Simulation summary

Compound; Theory; Remark; Refractive index at 1550 nm
amorphous As10Se90; r2SCAN with HSE06's shift; a learned potential made the glass; 2.677
non-crystalline Se₅₇Sb₃₀Te₇Ge₆; r2SCAN with HSE06's shift; a learned potential made the glass; 3.165
non-crystalline Ge₃₉Te₃₅As₂₆; r2SCAN with HSE06's shift; a learned potential made the glass; 4.528
non-crystalline Si₄₄S₃₄Ge₂₂; r2SCAN with HSE06's shift; a learned potential made the glass; 3.116